1. cubic Ge(100) deposited on cubic LaP(100): r²SCAN+rVV10 with HSE06 band edges VBO (Ge − LaP) 0.536 eV, CBO (Ge − LaP) 1.13 eV
2. I-42d ZnSiAs2(101) on I-42d CuInS2(101), fit 2: r²SCAN+rVV10 with HSE06 band edges (remark: this method missed its lab check) VBO (ZnSiAs₂ − CuInS₂) 0.52 eV, CBO (ZnSiAs₂ − CuInS₂) 1.02 eV
3. R-3m CdCN2(01-12) on F-43m GaSb(100): r²SCAN+rVV10 with HSE06 band edges VBO (CdCN₂ − GaSb) -2.17 eV, CBO (CdCN₂ − GaSb) 0.82 eV
4. F-43m GaP(110) on P2/c Lu2WO6(001): r²SCAN+rVV10 with HSE06 band edges VBO (GaP − Lu₂WO₆) 3.11 eV, CBO (GaP − Lu₂WO₆) 0.58 eV